Within r2SCAN meta-GGA, the (001) surface of orthorhombic Nd2Ni2Al (Immm) (terminated by Nd over Ni2Al) is found to have a surface energy of 1.04 J/m2.
Within r2SCAN+U, the (10-12) surface of MnPdTeO6 (P-31c) (ending in 2 O over 2 O and PdTe) is found to have a surface energy of 1.08 J/m2.
The (110) surface of cubic perovskite BaMoO3 (Pm-3m) (terminated by half a plane of O over BaMoO) was studied in r2SCAN meta-GGA, where its surface energy equals 1.40 J/m2.
The (110) surface of SrLaEuNbO6 (P-1) was studied in r2SCAN meta-GGA (remark: may be polar), where its surface energy equals 0.98 J/m2.
The (21-31) surface of hexagonal Er2Fe6Co6P7 (P-6) was studied in r2SCAN meta-GGA, where its surface energy equals 1.92 J/m2.
Within MS-PBEl, the (10-11) surface of rhombohedral Zr3O2 (R-3c) (6.9 Å film) (remark: doubtful: it includes the strain energy of another functional's geometry) is found to have a surface energy of 1.59 J/m2.
Within MACE-MPA-0 (machine-learned potential), the (11-20) surface of KZnP (P63/mmc) (4.0 Å film) is found to have a surface energy of 0.44 J/m2.
The (211) surface of cubic Zr3GaN (Pm-3m) was studied in r2SCAN meta-GGA, where its surface energy equals 1.68 J/m2.
Within r2SCAN meta-GGA, the (0001) surface of rhombohedral ordered In0.5Al0.5Te (R3m) is found to have a surface energy of 0.04 J/m2.
Within r2SCAN meta-GGA, the (001) surface of monoclinic Sc2RuSi2 (C2/m) (terminated by Sc over Si) is found to have a surface energy of 1.55 J/m2.
The (110) surface of Ag2BeSnTe4 (I-4) was studied in r2SCAN+rVV10, where its surface energy equals 0.56 J/m2.
The (100) surface of monoclinic Fe8Al2Si (C2/m) (15.0 Å film) was studied in N12 (remark: doubtful: it includes the strain energy of another functional's geometry), where its surface energy equals 2.84 J/m2.
The (100) surface of Li2GeO3 (Cmc21) was studied in r2SCAN+rVV10, where its surface energy equals 0.79 J/m2.
The (11-20) surface of trigonal LiTa2S6 (P-31m) was studied in r2SCAN+D4, where its surface energy equals 0.22 J/m2.
Within r2SCAN meta-GGA, the (110) surface of Cu24Al7Sb (Pm-3m) is found to have a surface energy of 1.56 J/m2.
Within PBEsol+SOC, the (100) surface of Fe4Pt4Ni (I4/mmm) (4.0 Å film) is found to have a surface energy of 2.56 J/m2.
Within GGA-PBEsol, the (10-10) surface of hexagonal Y3CuGa2Al3 (P-62m) (6.0 Å film) is found to have a surface energy of 1.51 J/m2.
Within r2SCAN+rVV10, the (201) surface of tetragonal ordered MgTe0.75Se0.25 (P-4m2) is found to have a surface energy of 0.59 J/m2.
Within r2SCAN meta-GGA, the (11-20) surface of LaSeF (P63/mmc) (8.4 Å film) is found to have a surface energy of 0.80 J/m2.
Within r2SCAN+rVV10, the (01-12) surface of Sc2CI2 (R-3m) is found to have a surface energy of 0.31 J/m2.
Within r2SCAN meta-GGA, the (100) surface of monoclinic PdAuAg (C2) (4.6 Å film) is found to have a surface energy of 1.16 J/m2.
Within r2SCAN meta-GGA, the (110) surface of thoreaulite (SnTa2O6) (terminated by half a plane of O over Ta, 2 O, Sn, O, O and O) is found to have a surface energy of 0.89 J/m2.
Within r2SCAN+rVV10, the (010) surface of CsCdZn3Ga3Al2Te3Se9 (P1) is found to have a surface energy of 0.55 J/m2.
Within r2SCAN+rVV10, the (0001) surface of rhombohedral Sb3Te2 (R-3m) is found to have a surface energy of 0.27 J/m2.